DFT results

r2SCAN+rVV10 gives Pu4C2Br5 (C2/m) a band centre from the Fermi level (filled shells, Br 4p) of -4.82 eV.
r2SCAN+rVV10 gives monoclinic Sr2InBiAs (P21/m) a band centre from the Fermi level (filled shells, Bi 6p) of -2.19 eV, an electrons per atom (filled shells, As 4s) of 1.7, a band centre from the Fermi level (filled shells, As 4s) of -10.70 eV, an electrons per atom (filled shells, As 4p) of 4.6 and a band centre from the Fermi level (filled shells, As 4p) of -2.43 eV.
r²SCAN predicts that trigonal UCu2As2 (P-3m1) has a band centre from the Fermi level (filled shells, As 4s) of -11.20 eV, an electrons per atom (filled shells, As 4p) of 3.9 and a band centre from the Fermi level (filled shells, As 4p) of -3.26 eV.
r2SCAN+rVV10 predicts that Ag3ZrBr2Cl6 (C2/m) has a band centre from the Fermi level (filled shells, Cl 3p) of -3.02 eV.
r2SCAN+rVV10 gives LaTe3 (Cmcm) a band centre from the Fermi level (filled shells, Te 5p) of -2.48 eV.
r2SCAN+rVV10 gives Ba2MnAlTe5 (Cmc21) a band centre from the Fermi level (filled shells, Te 5s) of -10.45 eV, an electrons per atom (filled shells, Te 5p) of 4.9 and a band centre from the Fermi level (filled shells, Te 5p) of -1.92 eV.
r2SCAN+rVV10 predicts that monoclinic La6Sb5Te (C2/m) has a band centre from the Fermi level (filled shells, Sb 5p) of -2.17 eV, an electrons per atom (filled shells, Te 5s) of 1.6, a band centre from the Fermi level (filled shells, Te 5s) of -11.82 eV, an electrons per atom (filled shells, Te 5p) of 4.5 and a band centre from the Fermi level (filled shells, Te 5p) of -3.58 eV.
r2SCAN+rVV10 gives tetragonal Ba2SbTe5 (I4mm) a band centre from the Fermi level (filled shells, Te 5s) of -10.99 eV, an electrons per atom (filled shells, Te 5p) of 4.6 and a band centre from the Fermi level (filled shells, Te 5p) of -2.49 eV.